{"compound": "potassium phosphide (K3P)", "space_group": "P6_3/mmc, hexagonal", "system": "V(P) center", "method": "r2SCAN+rVV10, against HSE06's band edges", "depth of the defect's deepest level from the nearer band edge [eV]": 0.32}
{"compound": "strontium vanadium manganese boride (SrVMnB6)", "space_group": "Imm2, orthorhombic", "system": "double counting: fixed, kelvin: 600", "method": "PBEsol+DMFT at 600 K with a fixed double counting, paramagnetic", "gap in the paramagnetic DMFT spectral function [eV]": 0.0, "mass enhancement m*/m from DFT+DMFT": 2.1, "DMFT Sommerfeld coefficient Cel/T per formula unit [mJ/(mol K²)]": 25.3, "max. long-lived local moment mz (DMFT, PM phase) [μ_B]": 1.0, "max. local √⟨m_z²⟩ (DMFT) [μ_B]": 2.15}
{"compound": "KSi3O5N", "space_group": "P2_1, monoclinic", "method": "r2SCAN", "D_calc [g/cc]": 2.58, "E_hull (compound itself excluded from the hull) [meV atom⁻¹]": 36, "cohesive energy [eV per atom]": 5.95}
{"compound": "LuScSi2O7", "space_group": "C2, monoclinic", "method": "HSE06", "computed VBM–CBM gap [eV]": 6.71}